[r2SCAN] MgPd5In4 (space group P4/mmm): E_hull = 25 meV per atom, cohesive energy = 3.78 eV per atom, D(EF) = 0.33 per eV per atom, band-structure Sommerfeld coefficient γ_band = 7.8 mJ/(mol K²), ρ = 9.85 g/cm^3
[r2SCAN] Sr3InGaSi2 (space group Imm2): E_hull = 42 meV per atom, cohesive energy = 3.39 eV per atom, D(EF) = 0.27 per eV per atom, band-structure Sommerfeld coefficient γ_band = 4.41 mJ/(mol K²), ρ = 4.19 g/cm^3
[r2SCAN] BaIr2B2 (space group Fddd): E_hull = 0.0 meV per atom, cohesive energy = 6.34 eV per atom, D(EF) = 0.22 per eV per atom, band-structure Sommerfeld coefficient γ_band = 2.65 mJ/(mol K²), ρ = 11.21 g/cm^3, formation energy per atom including spin-orbit coupling = -0.588 eV per atom
[r2SCAN] Ni14PtCu (space group Amm2): E_hull = 39 meV per atom, cohesive energy = 4.66 eV per atom, D(EF) = 1.07 per eV per atom, band-structure Sommerfeld coefficient γ_band = 40.5 mJ/(mol K²), ρ = 10.21 g/cm^3, formation energy per atom including spin-orbit coupling = 0.011 eV per atom
[r2SCAN+rVV10] Ca3BiTe4 (space group I4/mmm): E_hull = 84 meV per atom, cohesive energy = 3.82 eV per atom, D(EF) = 0.10 per eV per atom, band-structure Sommerfeld coefficient γ_band = 1.84 mJ/(mol K²), ρ = 5.33 g/cm^3, formation energy per atom including spin-orbit coupling = -1.430 eV per atom
[r2SCAN+U] CsK2YbCr2O8 (space group Cm): E_hull = 54 meV per atom, D(EF) = 0.27 per eV per atom, band-structure Sommerfeld coefficient γ_band = 8.8 mJ/(mol K²), ρ = 4.39 g/cm^3, formation energy per atom including spin-orbit coupling = -2.334 eV per atom
[r2SCAN] Nb12PtAu3 (space group Pmmm): E_hull = 9 meV per atom, cohesive energy = 6.03 eV per atom, D(EF) = 1.46 per eV per atom, band-structure Sommerfeld coefficient γ_band = 55.2 mJ/(mol K²), ρ = 11.18 g/cm^3, formation energy per atom including spin-orbit coupling = -0.239 eV per atom
[r2SCAN] V3NiP2 (space group Pm): E_hull = 17 meV per atom, cohesive energy = 5.08 eV per atom, D(EF) = 0.64 per eV per atom, band-structure Sommerfeld coefficient γ_band = 9.06 mJ/(mol K²), ρ = 6.29 g/cm^3